DFT results

compound & theory & cell volume [Å³] & number of atoms in the cell \\
\hline
CdTe & r²SCAN+D4 & 278.4 & 8 \\